* PdTe5 (space group P2/m, monoclinic): r²SCAN cell volume V 177.5 Å³, number of atoms in the cell 6, volume per atom 29.58 Å³